Simulation summary

With DFT-r2SCAN, we obtain for IrPtZn2 [#123] an Ir-5d N(E_F) per eV per Ir atom of 0.40, a Pt-5d N(E_F) per eV per Pt atom of 0.21 and a Zn-3d N(E_F) per eV per Zn atom of 0.014.
With DFT-r2SCAN, we obtain for Y7InS5 [#63] an Y-4d N(E_F) per eV per Y atom of 0.79, an In-5s N(E_F) per eV per In atom of 0.017, an In-5p N(E_F) per eV per In atom of 0.22 and a S-3p N(E_F) per eV per S atom of 0.066.
With DFT-r2SCAN, we obtain for LaSiF [#63] a La-5d N(E_F) per eV per La atom of 0.35, a La-4f N(E_F) per eV per La atom of 0.066, a Si-3p N(E_F) per eV per Si atom of 0.092 and a F-2p N(E_F) per eV per F atom of 0.013.
With DFT-r2SCAN, we obtain for CaPd15Bi4 [P4/mmm] a Ca-3d N(E_F) per eV per Ca atom of 0.062, a Pd-4d N(E_F) per eV per Pd atom of 0.32, a Bi-6s N(E_F) per eV per Bi atom of 0.036 and a Bi-6p N(E_F) per eV per Bi atom of 0.63.
With DFT-r2SCAN, we obtain for Li2Mg2RhPdZn2 [#115] a Rh-4d N(E_F) per eV per Rh atom of 0.46, a Pd-4d N(E_F) per eV per Pd atom of 0.12 and a Zn-3d N(E_F) per eV per Zn atom of 0.008.
Calculations on ZnAu2GeTe4 [#121] with r²SCAN+rVV10 yield a Zn-3d N(E_F) per eV per Zn atom of 0.003, an Au-5d N(E_F) per eV per Au atom of 0.064, a Ge-4s N(E_F) per eV per Ge atom of 0.092, a Ge-4p N(E_F) per eV per Ge atom of 0.013, a Te-5s N(E_F) per eV per Te atom of 0.005 and a Te-5p N(E_F) per eV per Te atom of 0.15.
Calculations on BaSr2Zn9 [#166] with DFT-r2SCAN yield a Ba-5d N(E_F) per eV per Ba atom of 0.76, a Sr-4d N(E_F) per eV per Sr atom of 0.75 and a Zn-3d N(E_F) per eV per Zn atom of 0.007.
Calculations on TaP (tantalum phosphide) [#187] with DFT-r2SCAN yield a Ta-5d N(E_F) per eV per Ta atom of 0.26 and a P-3p N(E_F) per eV per P atom of 0.014.
Calculations on Ca3Cu4Ga2 [C2/m] with DFT-r2SCAN yield a Ca-3d N(E_F) per eV per Ca atom of 0.45, a Cu-3d N(E_F) per eV per Cu atom of 0.097, a Ga-4s N(E_F) per eV per Ga atom of 0.049 and a Ga-4p N(E_F) per eV per Ga atom of 0.91.
Calculations on CrRhAl5 [#123] with DFT-r2SCAN yield a Cr-3d N(E_F) per eV per Cr atom of 0.72, a Rh-4d N(E_F) per eV per Rh atom of 0.35 and an Al-3p N(E_F) per eV per Al atom of 0.20.
Calculations on UNpNiOs [#216] with DFT-r2SCAN yield a U-6d N(E_F) per eV per U atom of 0.17, a U-5f N(E_F) per eV per U atom of 0.68, a Np-6d N(E_F) per eV per Np atom of 0.11, a Np-5f N(E_F) per eV per Np atom of 1.04, a Ni-3d N(E_F) per eV per Ni atom of 0.21 and an Os-5d N(E_F) per eV per Os atom of 0.30.
With r²SCAN+U, we obtain for CuNiInF6 [P-31c] a Cu-3d N(E_F) per eV per Cu atom of 1.09, a Ni-3d N(E_F) per eV per Ni atom of 0.008, an In-5s N(E_F) per eV per In atom of 0.007, an In-5p N(E_F) per eV per In atom of 0.003 and a F-2p N(E_F) per eV per F atom of 0.010.